{"formula": "Y2WO6", "sg": "P212121", "case": "C on O's site, site 4a at 0.18 0.64 0.82", "xc": "r²SCAN with HSE06 band edges", "remark": "further charges may be stable", "emission FWHM at room temperature for hole capture in charge state 0 [eV]": 0.69}
{"formula": "ordered Cd0.875Zn0.125Te", "sg": "F-43m, No. 216", "case": "Li_Cd center, site 24g at 0.0 0.25 0.25", "xc": "HSE06", "(-/0) charge transition level above the VBM [eV]": 0.08, "(-/0) charge transition level below the CBM [eV]": 1.53}
{"formula": "VSnF2", "sg": "C2/m, No. 12", "xc": "HSE06", "magnitude of the largest V magnetic moment within atomic spheres [μB]": 2.27}
{"formula": "2H-CoAgO2", "sg": "P6_3/mmc, No. 194", "case": "C_O center, in the growth that favours it most", "xc": "r²SCAN with HSE06 band edges", "E_form at the VBM (q = -1) [eV]": 7.55, "E_form at the VBM (q = -2) [eV]": 9.98}
{"formula": "GaAuMg", "sg": "Pnma, No. 62", "case": "(100) face", "xc": "r2SCAN", "surface energy γ [J/m²]": 0.8}
{"formula": "Sn2IrCoZr2Li2", "sg": "P-4m2, No. 115", "xc": "r2SCAN", "valence-band separation Ev1 − Ev2 [eV]": 0.02}
{"formula": "NiCoIn2Sb2", "sg": "R3m, No. 160", "case": "-1% biaxial strain in the (10-10) plane", "xc": "r2SCAN", "lowest q = 0 optical phonon frequency ν_opt (minus sign if imaginary) [1/cm]": 76.57}
{"formula": "Mn3Cu3Te2O16", "sg": "Cm, No. 8", "xc": "r²SCAN+U", "Cu–O nearest-neighbor distance [angstrom]": 1.85, "Mn–O nearest-neighbor distance [angstrom]": 1.86, "Te–O nearest-neighbor distance [angstrom]": 1.87}